Simulation summary

At the GGA-PBEsol level, Ti7CrFe8 (space group Pm-3m, no. 221) shows a cell volume V of 195.2 Å³ and a number of atoms in the cell of 16.
At the PET-OMAD-S (machine-learned potential) level, Sc2Ga3AlN6 (space group Cmmm) shows a cell volume V (24 atoms) of 238.9 Å³.
At the r²SCAN level, La4CuSb4 (space group P4_2/nmc, no. 137) shows a cell volume V of 572.0 Å³, a number of formula units Z of 2 and a volume per atom of 31.78 Å³.
According to PET-OMat-S (machine-learned potential), VNbO4 (space group I-4m2, no. 119) has a cell volume V (Z = 2) of 155.0 Å³.
According to MACE-MPA-0 (machine-learned potential), La8Pd2Se2S3O (space group C2/m, no. 12) has a cell volume V (Z = 2) of 825.6 Å³.
According to vdW-DF, cubic Ag2O (space group Pn-3m) has a cell volume V (6 atoms) of 120.2 Å³.
At the HSEsol level, B35 FeGe shows a cell volume V (6 atoms) of 89.57 Å³.
According to PET-OMat-S (machine-learned potential), GdPt3 (space group Pm-3m, no. 221) has a cell volume V (4 atoms) of 71.48 Å³ and a volume per atom of 17.87 Å³.
At the HSE level, Li7O2N (space group R3m, no. 160) shows a cell volume V (hexagonal axes) of 274.2 Å³ and a number of formula units Z of 3.
According to GFN1-xTB (tight binding), Nb5S4 (space group I4/m, no. 87) has a cell volume V (Z = 2) of 314.2 Å³.
At the rev-vdW-DF2 level, WHf2SiO8 (space group P3m1) shows a cell volume V of 308.5 Å³ and a number of atoms in the cell of 12.
According to r2SCAN+rVV10, Bi2Sn5I10 (space group R-3m, no. 166) has a cell volume V (hexagonal axes, Z = 3) of 2048 Å³ and a volume per atom of 40.16 Å³.
According to r²SCAN, ε-Bi2O3 has a cell volume V of 363.8 Å³ and a number of formula units Z of 4.
According to r²SCAN, CaAgGe2 (space group Pnma) has a cell volume V (16 atoms) of 341.4 Å³ and a volume per atom of 21.34 Å³.
At the GGA-PBEsol level, ZnS (space group P6_3/mmc, no. 194) shows a cell volume V of 63.83 Å³ and a number of formula units Z of 2.
At the r²SCAN level, K2HgF6 (space group Fm-3m, no. 225) shows a cell volume V of 595.4 Å³ and a number of atoms in the cell of 36.
At the HSE level, In3GaAlP5 (space group Cm) shows a cell volume V (20 atoms) of 468.8 Å³.
At the vdW-DF2 level, TaNbO5 (space group Pmc2_1, no. 26) shows a cell volume V (14 atoms) of 246.3 Å³ and a volume per atom of 17.59 Å³.
At the r2SCAN+U level, Sr3LaMnCrO8 (space group Amm2, no. 38) shows a cell volume V of 365.4 Å³ and a number of atoms in the cell of 28.
According to MACE-MPA-0 (machine-learned potential), PdPt3Te8 (space group R-3, no. 148) has a cell volume V (hexagonal axes) of 905.6 Å³ and a number of formula units Z of 3.
According to r²SCAN, Ti2AsH (space group Cmcm) has a cell volume V of 204.0 Å³ and a number of formula units Z of 4.
According to PET-OMAD-S (machine-learned potential), HfTiNbSn (space group P4mm, no. 99) has a cell volume V of 76.02 Å³ and a number of atoms in the cell of 4.
At the GGA-PBEsol level, CsTmZnTe3 (space group Cmcm) shows a cell volume V (24 atoms) of 826.1 Å³.
At the r²SCAN level, LaTiOSe2 (space group C2/m, no. 12) shows a cell volume V of 396.6 Å³, a number of formula units Z of 4 and a volume per atom of 19.83 Å³.
At the BLYP level, Y5SiS4 (space group I4/m) shows a cell volume V (20 atoms) of 462.9 Å³ and a volume per atom of 23.15 Å³.
According to MACE-MPA-0 (machine-learned potential), HfZr2SiO8 (space group P-42m, no. 111) has a cell volume V of 130.7 Å³ and a number of formula units Z of 1.
According to r²SCAN, Ag5SF4 (space group I4/m) has a cell volume V of 303.8 Å³ and a number of formula units Z of 2.
At the r2SCAN+rVV10 level, NaYTiNbO6 (space group P2_1, no. 4) shows a cell volume V of 229.8 Å³, a number of atoms in the cell of 20 and a volume per atom of 11.49 Å³.
According to r²SCAN, LuScZrO5 (space group Cc, no. 9) has a cell volume V of 420.2 Å³ and a number of formula units Z of 4.
At the rev-vdW-DF2 level, BAs (space group P6_3/mmc, no. 194) shows a cell volume V of 74.03 Å³ and a number of formula units Z of 2.
At the GGA-PBEsol level, Sc2TlSe (space group R3m, no. 160) shows a cell volume V (hexagonal axes, 12 atoms) of 264.4 Å³.
At the PET-OMAD-S (machine-learned potential) level, Ca2CuGe2 (space group C2/m, no. 12) shows a cell volume V (Z = 4) of 413.0 Å³.